crystal & space group & functional & remark & result \\
\hline
As & Cmce & r²SCAN + spin-orbit coupling & The undoped crystal's own electrons and holes change the coefficient by 10 μV/K or more up to 10¹⁹ per cm³ at 300 K, up to 10¹⁹ at 600 K and up to 10²⁰ at 900 K, and the second set's often at heavier doping and lower temperature too. Those values, of which some even have their sign reversed, hang on the gap, and on giving electrons and holes the same relaxation time. r2SCAN usually makes a gap too narrow. HSE06 gives these bands a gap of 0.28 eV & intrinsic carrier density at 300 K 1.7e+18 per cm³; intrinsic carrier density at 600 K 8.2e+18 per cm³; intrinsic carrier density at 900 K 2.1e+19 per cm³ \\
Bi2STe2 & P2_1/m, monoclinic & HSE06 + spin-orbit coupling & - & intrinsic carrier density at 300 K 6.2e+17 per cm³; intrinsic carrier density at 600 K 1.2e+19 per cm³; intrinsic carrier density at 900 K 4.8e+19 per cm³ \\
diamond-cubic Ge & - & HSE06 + spin-orbit coupling & - & intrinsic carrier density at 600 K 3.2e+16 per cm³; intrinsic carrier density at 900 K 6.2e+17 per cm³ \\
SrCu4As2 & R-3m & HSE06 + spin-orbit coupling & - & intrinsic carrier density at 300 K 7.4e+20 per cm³; intrinsic carrier density at 600 K 7.7e+20 per cm³; intrinsic carrier density at 900 K 8.2e+20 per cm³ \\
As4SiTe7 & P-3m1, trigonal & r²SCAN + spin-orbit coupling & The undoped crystal's own electrons and holes change the coefficient by 10 μV/K or more up to 10¹⁹ per cm³ at 300 K, up to 10²⁰ at 600 K and up to 10²⁰ at 900 K, and the second set's often at heavier doping and lower temperature too. Those values, of which some even have their sign reversed, hang on the gap, and on giving electrons and holes the same relaxation time. r2SCAN usually makes a gap too narrow. HSE06 gives these bands a gap of 0.17 eV & intrinsic carrier density at 300 K 5e+18 per cm³; intrinsic carrier density at 600 K 3.9e+19 per cm³; intrinsic carrier density at 900 K 1.1e+20 per cm³ \\
kravtsovite (Ag2PdS) & - & HSE06 + spin-orbit coupling & - & intrinsic carrier density at 300 K 3.8e+20 per cm³; intrinsic carrier density at 600 K 4e+20 per cm³; intrinsic carrier density at 900 K 4.3e+20 per cm³ \\
CaCu2S2 & P-3m1, trigonal & r²SCAN + spin-orbit coupling & - & intrinsic carrier density at 900 K 2.5e+15 per cm³ \\
ordered ZnTe0.8Se0.2 & P3m1, trigonal & HSE06 + spin-orbit coupling & - & intrinsic carrier density at 600 K 8.9e+13 per cm³; intrinsic carrier density at 900 K 8.7e+15 per cm³ \\
PSbSr2Zn & P2_1/m, monoclinic & HSE06 + spin-orbit coupling & - & intrinsic carrier density at 600 K 4.4e+15 per cm³; intrinsic carrier density at 900 K 2.1e+17 per cm³ \\
Cu2HgSiTe2S2 & C2 & r²SCAN + spin-orbit coupling & The undoped crystal's own electrons and holes change the coefficient by 10 μV/K or more up to 10¹⁸ per cm³ at 600 K and up to 10¹⁹ at 900 K, and the second set's often at heavier doping and lower temperature too. Those values, of which some even have their sign reversed, hang on the gap, and on giving electrons and holes the same relaxation time. r2SCAN usually makes a gap too narrow. HSE06 gives these bands a gap of 0.96 eV & intrinsic carrier density at 300 K 3.1e+15 per cm³; intrinsic carrier density at 600 K 4.3e+17 per cm³; intrinsic carrier density at 900 K 4e+18 per cm³ \\
BiIrP & P2_1/c, monoclinic & HSE06 + spin-orbit coupling & - & intrinsic carrier density at 300 K 5.2e+15 per cm³; intrinsic carrier density at 600 K 1e+18 per cm³; intrinsic carrier density at 900 K 8.5e+18 per cm³ \\
K2PdAs2 & Cmcm & HSE06 + spin-orbit coupling & - & intrinsic carrier density at 900 K 5.5e+16 per cm³ \\
AgInO5Se & C2/c, monoclinic & r²SCAN + spin-orbit coupling & The undoped crystal's own electrons and holes change the coefficient by 10 μV/K or more up to 10¹⁹ per cm³ at 900 K, and the second set's often at heavier doping and lower temperature too. Those values, of which some even have their sign reversed, hang on the gap, and on giving electrons and holes the same relaxation time. r2SCAN usually makes a gap too narrow. HSE06 gives these bands a gap of 2.26 eV & intrinsic carrier density at 600 K 4.2e+15 per cm³; intrinsic carrier density at 900 K 2.6e+17 per cm³ \\
rhombohedral Sb2Te3 & - & HSE06 + spin-orbit coupling & - & intrinsic carrier density at 300 K 2.4e+17 per cm³; intrinsic carrier density at 600 K 2.7e+18 per cm³; intrinsic carrier density at 900 K 1.2e+19 per cm³ \\
KSbSn & P6_3mc, hexagonal & r²SCAN + spin-orbit coupling & The undoped crystal's own electrons and holes change the coefficient by 10 μV/K or more up to 10¹⁸ per cm³ at 600 K and up to 10¹⁹ at 900 K, and the second set's often at heavier doping and lower temperature too. Those values, of which some even have their sign reversed, hang on the gap, and on giving electrons and holes the same relaxation time. r2SCAN usually makes a gap too narrow. HSE06 gives these bands a gap of 0.64 eV & intrinsic carrier density at 300 K 7.9e+14 per cm³; intrinsic carrier density at 600 K 3e+17 per cm³; intrinsic carrier density at 900 K 3.1e+18 per cm³ \\
CuPSe & Pnma, orthorhombic & r²SCAN + spin-orbit coupling & The undoped crystal's own electrons and holes change the coefficient by 10 μV/K or more up to 10²¹ per cm³ at 300 K, up to 10²¹ at 600 K and up to 10²¹ at 900 K, and the second set's often at heavier doping and lower temperature too. Those values, of which some even have their sign reversed, hang on the overlap, and on giving electrons and holes the same relaxation time. r2SCAN can close a real gap & intrinsic carrier density at 300 K 2.8e+20 per cm³; intrinsic carrier density at 600 K 4.1e+20 per cm³; intrinsic carrier density at 900 K 5.6e+20 per cm³ \\
PtSe4 & P2_1/c, monoclinic & r²SCAN + spin-orbit coupling & The undoped crystal's own electrons and holes change the coefficient by 10 μV/K or more up to 10²¹ per cm³ at 300 K, up to 10²¹ at 600 K and up to 10²¹ at 900 K, and the second set's often at heavier doping and lower temperature too. Those values, of which some even have their sign reversed, hang on the overlap, and on giving electrons and holes the same relaxation time. r2SCAN can close a real gap. HSE06 gives these bands no gap & intrinsic carrier density at 300 K 4.4e+20 per cm³; intrinsic carrier density at 600 K 5.3e+20 per cm³; intrinsic carrier density at 900 K 6.8e+20 per cm³ \\
AgSSrTe2Y & Cmcm, orthorhombic & r²SCAN + spin-orbit coupling & The undoped crystal's own electrons and holes change the coefficient by 10 μV/K or more up to 10¹⁸ per cm³ at 900 K, and the second set's often at heavier doping and lower temperature too. Those values hang on the gap, and on giving electrons and holes the same relaxation time. r2SCAN usually makes a gap too narrow. HSE06 gives these bands a gap of 1.39 eV & intrinsic carrier density at 600 K 1.2e+15 per cm³; intrinsic carrier density at 900 K 8.1e+16 per cm³ \\
CdZn7Se8 & F-43m & r²SCAN + spin-orbit coupling & - & intrinsic carrier density at 900 K 1.5e+15 per cm³ \\
ordered CuIn0.5Ga0.5Se2 & I-42m, tetragonal & r²SCAN + spin-orbit coupling & The undoped crystal's own electrons and holes change the coefficient by 10 μV/K or more up to 10¹⁹ per cm³ at 300 K, up to 10¹⁹ at 600 K and up to 10²⁰ at 900 K, and the second set's often at heavier doping and lower temperature too. Those values, of which some even have their sign reversed, hang on the gap, and on giving electrons and holes the same relaxation time. r2SCAN usually makes a gap too narrow. HSE06 gives these bands a gap of 0.78 eV & intrinsic carrier density at 300 K 3.3e+17 per cm³; intrinsic carrier density at 600 K 2.9e+18 per cm³; intrinsic carrier density at 900 K 9.6e+18 per cm³ \\
BaPdS2 & Cmcm, orthorhombic & HSE06 + spin-orbit coupling & - & intrinsic carrier density at 600 K 1.3e+15 per cm³; intrinsic carrier density at 900 K 1.2e+17 per cm³ \\
cuprostibite (Cu2Sb) & - & r²SCAN + spin-orbit coupling & The undoped crystal's own electrons and holes change the coefficient by 10 μV/K or more up to 10²¹ per cm³ at 300 K, up to 10²¹ at 600 K and up to 10²¹ at 900 K, and the second set's often at heavier doping and lower temperature too. Those values hang on the overlap, and on giving electrons and holes the same relaxation time. r2SCAN can close a real gap & intrinsic carrier density at 300 K 7.2e+21 per cm³; intrinsic carrier density at 600 K 7.2e+21 per cm³; intrinsic carrier density at 900 K 7.2e+21 per cm³ \\
monoclinic LaS2 & - & HSE06 + spin-orbit coupling & - & intrinsic carrier density at 900 K 2e+16 per cm³ \\
BaMg5Sb4 & P-3m1 & r²SCAN + spin-orbit coupling & The undoped crystal's own electrons and holes change the coefficient by 10 μV/K or more up to 10¹⁸ per cm³ at 600 K and up to 10¹⁹ at 900 K, and the second set's often at heavier doping and lower temperature too. Those values, of which some even have their sign reversed, hang on the gap, and on giving electrons and holes the same relaxation time. r2SCAN usually makes a gap too narrow. HSE06 gives these bands a gap of 0.65 eV & intrinsic carrier density at 300 K 1.1e+14 per cm³; intrinsic carrier density at 600 K 1.2e+17 per cm³; intrinsic carrier density at 900 K 1.8e+18 per cm³ \\